Calculated properties

r²SCAN+U gives AgNiPd₂O₆ (space group C2/m) a states at Fermi level of 0.04 per eV per atom, an unenhanced Sommerfeld coefficient of 0.9 mJ/(mol K²) and a density of 6.00 g/cm³.